Computed values

## LaYPd4Sn2 [P-6m2]
r²SCAN results
interband ε2 (0.5 eV): 54
interband ε2 (0.75 eV): 31
interband ε2 (1 eV): 22
interband ε2 (1.25 eV): 13
interband ε2 (1.5 eV): 10
interband ε2 (2 eV): 4.7

## YZr2Ga6 [P6/mmm]
r²SCAN results
interband ε2 (0.5 eV): 22
interband ε2 (0.75 eV): 22
interband ε2 (1 eV): 29
interband ε2 (1.25 eV): 28
interband ε2 (1.5 eV): 25
interband ε2 (2 eV): 20

## Zr6Bi2Te [Amm2]
r²SCAN results
interband ε2 (3 eV): 13
interband ε2 (5 eV): 8.4

## YRh5 [P6/mmm]
r²SCAN results
interband ε2 (0.5 eV): 120
interband ε2 (0.75 eV): 83
interband ε2 (1 eV): 53
interband ε2 (1.25 eV): 36
interband ε2 (1.5 eV): 33
interband ε2 (2 eV): 21

## Li4Pt [I4/m]
r²SCAN results
interband ε2 (3 eV): 5.7
interband ε2 (5 eV): 2.7

## BiInSbO6 [P42nm]
r²SCAN results
interband ε2 (3 eV): 1.4
interband ε2 (5 eV): 1.7

## RhAuAl2 [Amm2]
r²SCAN results
interband ε2 (3 eV): 10
interband ε2 (5 eV): 7.4

## Zr2NbBi [P4/mmm]
r²SCAN results
interband ε2 (3 eV): 18
interband ε2 (5 eV): 11

## Nb4AlSnC2 [P-6m2]
r²SCAN results
interband ε2 (3 eV): 16
interband ε2 (5 eV): 13

## Ag5ZnSn [P4/mmm]
r²SCAN results
interband ε2 (3 eV): 9.2
interband ε2 (5 eV): 4.3

## UBN [Cmcm]
r²SCAN results
interband ε2 (0.5 eV): 33
interband ε2 (0.75 eV): 33
interband ε2 (1 eV): 31
interband ε2 (1.25 eV): 26
interband ε2 (1.5 eV): 21
interband ε2 (2 eV): 19

## Sc4CS2 [Cmmm]
r²SCAN results
interband ε2 (3 eV): 7.2
interband ε2 (5 eV): 6.5

## Ba3Mg8Zn3 [Immm]
r²SCAN results
interband ε2 (0.5 eV): 78
interband ε2 (0.75 eV): 58
interband ε2 (1 eV): 46
interband ε2 (1.25 eV): 28
interband ε2 (1.5 eV): 21
interband ε2 (2 eV): 14

## Y2InSi2 [Pbam]
r²SCAN results
interband ε2 (0.5 eV): 39
interband ε2 (0.75 eV): 37
interband ε2 (1 eV): 30
interband ε2 (1.25 eV): 29
interband ε2 (1.5 eV): 26
interband ε2 (2 eV): 24

## Pt4GaAl [Cmcm]
r²SCAN results
interband ε2 (0.5 eV): 68
interband ε2 (0.75 eV): 51
interband ε2 (1 eV): 35
interband ε2 (1.25 eV): 34
interband ε2 (1.5 eV): 30
interband ε2 (2 eV): 24

## Fe5Al3 [Im-3m]
r²SCAN results
interband ε2 (3 eV): 13
interband ε2 (5 eV): 6.2